Simulation summary

SnSi₂ in I4̄m2, -2% biaxial strain in the (001) plane / PBEsol on HSE06 bands+SOC / hole mobility at 300 K (mean over directions) 5712 cm²/(V s) / hole mobility at 300 K (in the strained plane, on average) 5713 cm²/(V s)
TaTe₂H in R3m / PBEsol on HSE06 bands+SOC (remark: doubtful) / hole mobility at 300 K (mean over directions) 79.74 cm²/(V s) / hole mobility at 300 K (in the basal plane) 96.46 cm²/(V s) / hole mobility at 300 K (along c) 46.31 cm²/(V s)